| Formula | Symmetry | System | Functional | Result |
|---|---|---|---|---|
| Cs3NaTe4 | Immm | (100) surface, 8.6 Å film | GGA-PBEsol | specific surface energy 0.2 J/m² |
| trigonal TlBiCoF6 | P3, No. 143 | - | r2SCAN+U shifted to the HSE06 gap | optical absorption edge at 1 μm⁻¹ (direct transitions only) 4.96 eV; calculated absorption onset relative to the band gap 0.20 eV; optical absorption edge at 10 μm⁻¹ (direct transitions only) 5.71 eV; α_dir(589 nm) 0.00 per μm; ideal solar cell efficiency η (thickness L = 0.5 μm, direct absorption) 0.0 % |
| cubic ordered Zr0.5Ti0.5W2 | F-43m, No. 216 | - | r²SCAN | 400–700 nm absorption cross section per volume of a sphere in water in the small-particle limit 9.9 μm²/μm³; 700–1350 nm absorption cross section per volume of a sphere in water in the small-particle limit 3.1 μm²/μm³ |
| cubic PdCuAuAl | F-43m, No. 216 | - | r²SCAN | formation enthalpy -0.5 eV per atom |